Computed values

With r2SCAN+rVV10, we obtain for Ac2CoGe (space group R3m) an energy barrier for interlayer sliding of 2.37 meV/Å² and an interlayer sliding barrier (at the harder gap if there are two) of 2.37 meV/Å².

Calculations on BiGeSe2I (space group P63mc) with r2SCAN+D4 yield an energy barrier for interlayer sliding of 1.08 meV/Å².

With r2SCAN+rVV10, we obtain for Cu8Ba8KP8 (space group R3m, #160) an energy barrier for interlayer sliding of 0.23 meV/Å² and an interlayer sliding barrier (at the harder gap if there are two) of 0.23 meV/Å².

Calculations on NdTe5 (space group Pnma, #62) with r2SCAN+D4 yield an energy barrier for interlayer sliding of 11.97 meV/Å² and an interlayer sliding barrier (at the harder gap if there are two) of 11.97 meV/Å².

With r2SCAN+rVV10, we obtain for NiTa2S6 (space group C2/m, #12) an energy barrier for interlayer sliding of 4.37 meV/Å² and an interlayer sliding barrier (at the harder gap if there are two) of 4.37 meV/Å².

With r2SCAN+U+rVV10, we obtain for RuCrCl6 (space group R3, #146) an energy barrier for interlayer sliding of 1.11 meV/Å².

Calculations on hexagonal GST-124 with r2SCAN+D4 yield an energy barrier for interlayer sliding of 1.99 meV/Å² and an interlayer sliding barrier (at the harder gap if there are two) of 1.99 meV/Å².

Calculations on V2AlF12 (space group P21, #4) with r2SCAN+U+rVV10 yield an energy barrier for interlayer sliding of 1.18 meV/Å² and an interlayer sliding barrier (at the harder gap if there are two) of 1.20 meV/Å².

Calculations on PuTe3 (space group Cmcm, #63) with r2SCAN+rVV10 yield an energy barrier for interlayer sliding of 4.06 meV/Å² and an interlayer sliding barrier (at the harder gap if there are two) of 4.06 meV/Å².

Calculations on CuV2S4 (space group P3m1) with r2SCAN+rVV10 yield an energy barrier for interlayer sliding of 2.47 meV/Å² and an interlayer sliding barrier (at the harder gap if there are two) of 2.47 meV/Å².

With optB86b-vdW, we obtain for AlGeS3 (space group R-3, #148) an energy barrier for interlayer sliding of 1.28 meV/Å².

With r2SCAN+D4, we obtain for silicon monotelluride (space group Cmc21, #36) an energy barrier for interlayer sliding of 5.22 meV/Å² and an interlayer sliding barrier (at the harder gap if there are two) of 5.22 meV/Å².